DFT results

rhombohedral B4C in R-3m, (01-12) surface, ending in B over 2 B, from the bulk band edges; r2SCAN; E_vac − E_CBM 3.76 eV
(100)-oriented orthorhombic potassium cyanide surface in Pmmn, No. 59, outermost layer KCN, subsurface KCN, from the bulk band edges; HSE06; E_vac − E_CBM 0.24 eV
SrMnZrN3, (110) film, roughly 9 angstroms thick, using the ordered phase's crystallographic axes; HISS (remark: doubtful: this k-mesh is coarse for a metal); E_vac − E_CBM 2.15 eV
(001)-oriented Ba3BAsS7 surface in Pnma, No. 62, outermost layer a half layer of S, subsurface As, from the bulk band edges; r2SCAN+rVV10; E_vac − E_CBM 4.10 eV
Sn2GeS2Se4 in C2/m, No. 12, sheet, 1 monolayer; HSE06+D3; E_vac − E_CBM 5.20 eV
potassium hexachlororuthenate(IV) in C2/m, No. 12, (100) facet, outermost layer Cl, subsurface K, from the bulk band edges; r2SCAN+rVV10; E_vac − E_CBM 5.43 eV
(110)-oriented thortveitite-type scandium pyrogermanate surface, outermost layer 2 O, subsurface Sc, from the bulk band edges; HSE06; E_vac − E_CBM 2.48 eV
(101)-oriented BaZnSe2 surface in P42/m, No. 84, 8.5 Å thin film; r2SCAN; E_vac − E_CBM 2.88 eV